Within DFT-r2SCAN, TaCo2Ru (P4/mmm) is found to have a cell volume V of 52.40 Å³ and a number of formula units Z of 1.
Within r2SCAN-L, orthorhombic Ga2BAs2Sb (Imm2, #44) is found to have a conventional cell volume (Z = 2) of 255.5 Å³.
potassium nitrate-III was studied in DFT-r2SCAN, where its unit cell volume (hexagonal axes, 15 atoms) equals 224.0 Å³ and its volume per atom equals 14.93 Å³.
Within PBE+U, cubic vanadium monoxide is found to have a volume of the conventional unit cell (Z = 4) of 83.36 Å³ and a volume per atom of 10.42 Å³.
Within DFT-r2SCAN, orthorhombic AlFe2Tm6 (Immm, #71) is found to have a cell volume V (Z = 4) of 859.7 Å³.
trigonal NiCoCs2Cl6 (P-3m1, #164) was studied in MACE-MPA-0 (machine-learned potential), where its conventional cell volume equals 284.1 Å³ and its number of formula units Z equals 1.
cubic Sn4SeS3 (Pm-3m, #221) was studied in MACE-MPA-0 (machine-learned potential), where its cell volume V equals 206.9 Å³, its number of formula units Z equals 1 and its volume per atom equals 25.86 Å³.
trigonal Al4In2PSb5 (P3m1, #156) was studied in DFT-r2SCAN, where its volume of the unit cell equals 356.6 Å³, its number of atoms in the cell equals 12 and its volume per atom equals 29.72 Å³.
Within RPBE, hashemite (barium chromate) is found to have a cell volume of 411.6 Å³ and a number of formula units Z of 4.
Within MACE-MPA-0 (machine-learned potential), trigonal ZrLaSbO6 (P312, #149) is found to have a cell volume V (Z = 1) of 134.2 Å³.
Within DFT-PBEsol, V3Rh5 (Amm2) is found to have a cell volume V (16 atoms) of 211.3 Å³ and a volume per atom of 13.21 Å³.
stillwellite-type strontium borophosphate was studied in DFT-PBEsol, where its unit cell volume (24 atoms) equals 277.2 Å³ and its volume per atom equals 11.55 Å³.
Within DFT-r2SCAN, rhombohedral GaGeTe (gallium germanium telluride) (R-3m, #166) is found to have a volume of the unit cell (hexagonal axes, Z = 6) of 516.8 Å³ and a volume per atom of 28.71 Å³.
K4SiSe4 (P42/nmc) was studied in r2SCAN+rVV10, where its volume of the conventional unit cell equals 563.8 Å³, its number of atoms in the cell equals 18 and its volume per atom equals 31.32 Å³.
monoclinic Al2AuAgO4 (C2, #5) was studied in HSE06+D3 (remark: doubtful: it relaxed to a cell whose proportions differ from the given one's by over 8%), where its volume of the conventional unit cell equals 272.0 Å³ and its number of formula units Z equals 2.
tetragonal AgSbN2 (I-42d, #122) was studied in DFT-r2SCAN, where its volume of the unit cell equals 246.9 Å³ and its number of formula units Z equals 4.
tetragonal PdWSi2 (P4/mmm, #123) was studied in DFT-PBEsol, where its unit-cell volume equals 55.35 Å³, its number of atoms in the cell equals 4 and its volume per atom equals 13.84 Å³.
monoclinic InAuNi4 (C2/m, #12) was studied in BEEF-vdW, where its unit cell volume equals 165.7 Å³ and its number of atoms in the cell equals 12.
Within WC, orthorhombic AgNi3 (Pmm2, #25) is found to have a unit cell volume of 48.70 Å³ and a number of atoms in the cell of 4.
Within DFT-r2SCAN, rhombohedral VFeMnTe3 (R3m, #160) is found to have a unit cell volume (hexagonal axes, Z = 3) of 418.9 Å³.
1T-titanium ditelluride was studied in DFT-r2SCAN, where its conventional cell volume (Z = 1) equals 88.68 Å³ and its volume per atom equals 29.56 Å³.
trigonal Ga3P2As (P3m1, #156) was studied in DFT-PBE, where its unit cell volume equals 130.6 Å³, its number of formula units Z equals 1 and its volume per atom equals 21.77 Å³.
Within DFT-r2SCAN, trigonal Gd3As2Te (P-3m1, #164) is found to have a volume of the unit cell of 161.9 Å³ and a number of formula units Z of 1.
Within DFT-PBE, trigonal Sn6CuAu5 (P-3m1, #164) is found to have a unit cell volume of 275.3 Å³ and a number of atoms in the cell of 12.